Computed values

Calculations on ScMnAsO (P4/nmm) (spins up-up-down-down) with HSE06 yield a magnetic moment of 0.0 μB/atom. Calculations on MnPSe4 (C2/m) (600 K) with r2SCAN+rVV10 (remark: metallic, and in good metals electrons carry most of the heat; the lattice part leaves out scattering by electrons, so may be too high) yield a lattice thermal conductivity of 4.5 W/(m K), an isotopically pure lattice thermal conductivity of 4.5 W/(m K), a lattice thermal conductivity in 100 nm grains of 3.5 W/(m K), a lattice thermal diffusivity of 2.4 mm²/s, an isochoric heat capacity of 1.91 MJ/(m³ K) and a heat capacity weighted anharmonic linewidth percent of frequency of 3.9. Calculations on RbAu(SeO4)2 (C2/m) with r²SCAN yield an isochoric specific heat at 298 K of 0.393 J/(g K). Calculations on LiBiOS (Pca21) with r2SCAN+rVV10 yield an exfoliation energy of 26.9 meV/Å², an exfoliation energy of 53 meV/atom, a layer ionisation energy of 5.18 eV and a layer electron affinity of 3.36 eV. Calculations on Rb2MnPu2Se6 (C2/m) with r2SCAN+rVV10 yield a site moments (Mn) of 4.29 μB and a site moments (Pu) of 4.34 μB. With r²SCAN, we obtain for KCuPdS5 (P21/m) an electron effective mass of 2.00 m_e. Calculations on Nb3PdAg (I4mm) with r²SCAN yield a states at the Fermi level of 0.56 per eV per atom. Calculations on RhPaTe2 (P21/m) with r2SCAN+rVV10 yield an energy above hull of 33 meV/atom, a cohesive energy of 5.30 eV/atom, a density of 8.43 g/cm³ and a formation energy with spin-orbit coupling of -0.888 eV/atom. With r²SCAN, we obtain for Ti6AsN4 (Cmcm) an interband ε2 (3 eV) of 8.3 and an interband ε2 (5 eV) of 6.4. Calculations on BaHf2F11 (Ibam) with r²SCAN yield a density of 4.71 g/cm³. With r²SCAN, we obtain for ordered Ba0.5Sr0.5In (P4/mmm) a resistivity times mean free path, ρλ (in the basal plane) of 14.85 10⁻¹⁶ Ω m² and a resistivity times mean free path, ρλ (along c) of 46.36 10⁻¹⁶ Ω m². With r²SCAN, we obtain for LaPt2O4 (I41/a) a shear modulus of 39.7 GPa, a Young's modulus of 110 GPa, a Poisson ratio of 0.39, a density of 10.7 g/cm³, a hydrostatic bulk modulus of 156 GPa and a universal anisotropy index of 6.2.